Calculated properties

| formula | symmetry | functional | remark | result |
|---|---|---|---|---|
| TiCr3N4 | Pm-3m | DFT (PBEsol) | not the ground state | conventional cell volume (8 atoms) 69.95 Å³; volume per atom 8.744 Å³ |
| BiAl(BO3)2 | R-3 | HSE06 hybrid DFT | - | conventional cell volume (hexagonal axes) 305.1 Å³; number of formula units Z 3 |
| NbW2Mo4 | Fmmm | PET-MAD-S 1.6 (machine-learned potential) | - | conventional cell volume (28 atoms) 451.4 Å³; volume per atom 16.12 Å³ |
| Y2Ag4In3 | P-3m1 | DFT (PBEsol) | - | conventional cell volume 187.6 Å³; number of atoms in the cell 9 |
| InSbSe2 | R-3m | r2SCAN+rVV10 | - | conventional cell volume (hexagonal axes) 319.8 Å³; number of formula units Z 3 |
| Ge7STe6 | R-3m | r2SCAN meta-GGA | - | conventional cell volume (hexagonal axes) 1073 Å³; number of formula units Z 3; volume per atom 25.55 Å³ |
| ordered NbSe0.25S1.75 | P3m1 | rVV10 | - | conventional cell volume (12 atoms) 243.8 Å³ |
| Y2Bi4O8Te | P4/mmm | r2SCAN meta-GGA | - | conventional cell volume 290.6 Å³; number of formula units Z 1; volume per atom 19.37 Å³ |
| CoNbO3 | R-3 | SOGGA | - | conventional cell volume (hexagonal axes, 30 atoms) 313.5 Å³ |
| HoAsO | Imm2 | r2SCAN meta-GGA | - | conventional cell volume 216.6 Å³; number of formula units Z 4 |
| Bi4As2S3 | P-3m1 | sX-LDA | - | conventional cell volume 230.1 Å³; number of atoms in the cell 9 |
| Y3In5O12 | Ia-3d | r2SCANh | - | conventional cell volume (Z = 8) 2181 Å³ |
| CuGeNO | Pmmn | MACE-MPA-0 (machine-learned potential) | doubtful: it relaxed to a cell whose proportions differ from the given one's by over 8% | conventional cell volume 86.34 Å³; number of formula units Z 2; volume per atom 10.79 Å³ |
| BiRhTe | Pca21 | DFT (PBE) | - | conventional cell volume 288.4 Å³; number of atoms in the cell 12; volume per atom 24.03 Å³ |
| (POBr3)(Br2)3 | P63 | r2SCAN+D4 | - | conventional cell volume 744.0 Å³; number of atoms in the cell 22 |
| SrCaSn2Te4 | P2/m | PET-OMAD-S (machine-learned potential) | - | conventional cell volume 262.6 Å³; number of formula units Z 1 |